Task: estimate the r2SCAN result for AlZr₂SiGe in Imm2.
Answer: lowest zone-centre optic mode frequency (negative when imaginary) 110.4 cm⁻¹

Task: estimate the rMS-RPBEl result for chalcopyrite BeSiAs₂.
Answer: volume 19.3 Å³ per atom

Q: What does r2SCAN give for the (001) surface of Sr4CaFe5O15 in P4/m?
A: The γ_surf is 1.16 J m⁻².

Q: What does r2SCAN+rVV10 give for a neutral vacancy on the mercury sublattice in Cd₂Hg₂MgSe₅ in I4̄m2 (μ_Hg at the Hg-rich limit)?
A: The ΔE_f is 2.01 eV.

Q: What does r2SCAN+rVV10 with HSE06 band edges give for Se vacancy in Ba5Se4S in Immm (site 4j at 0.5 0 0.3) (remark: further charges may be stable)?
A: The number of unpaired spins in charge state +2 is 0.00, the number of unpaired spins in charge state +1 is 1 and the number of unpaired spins in charge state 0 is 0.00.

Q: What does r2SCAN give for HgBe₄S₅ in R3m?
A: The lowest zone-centre optic mode frequency (negative when imaginary) is 33.42 cm⁻¹.

Task: estimate the r2SCAN result for Zn₂CsHP₂O₈ in Cmce.
Answer: elastic stiffness C44 23.1 GPa, elastic stiffness C55 21.2 GPa and elastic stiffness C66 11.9 GPa

Q: What does r2SCAN+U give for VSc₃O₆ in Ibca?
A: The calculated density is 4.06 g/cc and the energy above the lowest-energy combination of other phases is 11 meV per atom.

Task: estimate the r2SCAN result for sulvanite NbCu₃Te₄ in P4̄3m.
Answer: volume 26.5 Å³ per atom

Q: What does vdW-DF-C09 give for ZnMg₃Cd₄S₂Te₆ in Cm?
A: The electron effective mass is 0.12 m₀.

Task: estimate the r2SCAN result for In₂NbHf₅ in I4/mmm.
Answer: density of states at the Fermi level 0.71 per eV per atom

Q: What does r2SCAN give for Ag2TeS3 in Cc?
A: The modulus of rigidity is 11.6 GPa, the Young's modulus (Y) is 30.8 GPa, the ν is 0.33, the calculated density is 5.14 g/cc, the B is 26.1 GPa and the universal anisotropy index (5G_V/G_R + K_V/K_R − 6) is 2.0.